Compound, Symmetry, Functional, Result
intermetallic YMo5, No. 12, DFT-r2SCAN, conventional cell volume 2629 Å³; number of atoms in the cell 144
Hg2OS, No. 122, DFT-r2SCAN, unit-cell volume 345.8 Å³; number of formula units Z 4; volume per atom 21.61 Å³
ordered Zr0.75Ti0.25N, No. 139, DFT-r2SCAN, cell volume (32 atoms) 369.0 Å³; volume per atom 11.53 Å³
Tl2O3, R-3, DFT-r2SCAN, cell volume V (hexagonal axes) 900.6 Å³; number of formula units Z 12